| Compound | Symmetry | System | Theory | Remark | Result |
|---|---|---|---|---|---|
| monoclinic Cs3BiSc2Te6 | C2/m, no. 12 | - | r²SCAN+rVV10 | - | closest Sc–Te contact distance 2.97 Å; closest Bi–Te contact distance 3.12 Å; closest Cs–Te contact distance 3.69 Å |
| tetragonal Al2AsBi | I-42d, no. 122 | - | BEEF-vdW | doubtful: it includes the strain energy of another functional's geometry | formation enthalpy -0.15 eV per atom |
| MoSi2(001)/hexagonal MoTe2(0001) | - | - | r²SCAN+rVV10 | - | shortest interatomic distance across the interface 2.80 Å; interfacial dipole 0.396 eV |
| RbLi(NO3)2 | P-421m | - | HSE06 hybrid DFT | - | computed minimum direct energy gap 5.43 eV |
| HfZrCu2Si4 | P4mm | - | r2SCAN meta-GGA | - | total DOS at the Fermi energy calculated with SOC 0.35 per eV per atom; cohesive energy Ec including the spin-orbit interaction 5.26 eV per atom |
| CdIn2SnP4 | I-4 | - | r²SCAN+rVV10 | - | density ρ 4.79 g/cc; signed distance to the hull of all other phases (positive above) 7 meV/atom; cohesive energy 3.29 eV per atom |
| monoclinic ZnMoF5 | P2_1/c, no. 14 | - | r²SCAN+U | - | me* at 6° from the ab-plane normal 0.70 m₀; electron effective mass perpendicular to that direction 0.57 m₀ |
| MnNi5Zn6 | Immm | - | BLYP | - | magnetic moment per atom 0.27 Bohr magnetons per atom |
| cubic Bi2Ru2O7 (bismuth ruthenate) | Fd-3m, no. 227 | double counting: following, bands: pbesol, kelvin: 600 | PBEsol+DMFT at 600 K with no U on the anions | - | share of the density of states projected onto magnetic ions at the poorer gap edge in dynamical mean-field theory (0 if there is no gap or a wide band sets it) 0.00 % |
| monoclinic La3Si2O8F | C2/c, no. 15 | at a temperature of 600 K | r2SCAN meta-GGA | - | cutoff frequency for 50% of the phonon heat transport in 100 nm grains 58 1/cm; cutoff frequency for 90% of the phonon heat transport in 100 nm grains 496 1/cm |
| triclinic C17H16N4S | P-1, no. 2 | - | r²SCAN+rVV10 shifted to the HSE06 gap | - | refractive index at 589 nm in a direction 41° from the b axis 1.59; RI at 589 nm (vibration direction 47° from a) 2.17; refractive index at 589 nm at 21° to the c axis 2.56 |
| orthorhombic Ti2Fe2Zn | Immm, no. 71 | - | r2SCAN meta-GGA | - | R(450 nm) 53 %; R(550 nm) 53 %; R(633 nm) 52 %; R(650 nm) 53 % |